Calculated properties

formula  symmetry  theory  result
AlMo$_{2}$Si$_{3}$  P4mm  r2SCAN  electron-phonon resistivity at 300 K 34.6 μΩ cm
tetragonal CuMnAs  -  r2SCAN, from the Fermi surface  mean plasma energy ħω_p 2.14 eV